Compound & Symmetry & Method & Coefficient of linear expansion at 300 K averaged over the three principal axes [×10⁻⁶ K⁻¹] & Overall Grueneisen parameter (T = 300 K) & Heat capacity C$_{p}$ at 300 K [J/(mol K)] & Entropy at 298.15 K [J/(mol K)] & measured \\
\hline
rock-salt sodium fluoride (NaF) & Fm-3m & DFT-PBE & 33.82 & 1.578 & 47.78 & 53.60 & linear thermal expansion coefficient = 36 10⁻⁶/K (NaCl type), Grüneisen parameter = 1.51 (NaCl structure, from thermal data), heat capacity = 46.8 J/(mol K) (298 K), standard entropy = 51.2 J/(mol K) (cubic, 298 K) \\
K4HF3 & Pm-3m & PET-OMAD-S (machine-learned potential) & 41.46 & 1.702 & 189.12 & 257.36 & - \\